Simulation summary

Compound	Space group	Method	Result
HfZr<sub>2</sub>GeO<sub>8</sub>	No. 44	MACE-MPA-0+D3(BJ) (machine-learned potential)	unit cell volume (Z = 2) 289.9 Å³; volume per atom 12.08 Å³
zirconium monophosphide	No. 194	PET-OMat-S (machine-learned potential)	unit cell volume (4 atoms) 76.26 Å³; volume per atom 19.07 Å³